First-principles data

MgBe2P2 [P-3m1] by LAK → total magnetic moment 0.00 μB/formula unit
Cu2Ga [P63/mmc] by r2SCAN → total magnetic moment 0.00 μB/formula unit
Na₃Sb₂Ti [Ibam] by r2SCAN → total magnetic moment 0.00 μB/formula unit
C₅Cr₂Ta₂Ti [R3m] by WC (remark: another spin order may be lower) → total magnetic moment 2.95 μB/formula unit
C5H6O2N2 [Ibam] by r2SCAN+rVV10 → total magnetic moment 0.00 μB/formula unit
K₂Li₄Mn₂O₅ [P2₁/c] by PBE+U → total magnetic moment 0.00 μB/formula unit
Ag₃BiI₆ [C2] by r2SCAN+rVV10 → total magnetic moment 0.00 μB/formula unit
NaSnCl3 [R3c] by PBEsol → total magnetic moment 0.00 μB/formula unit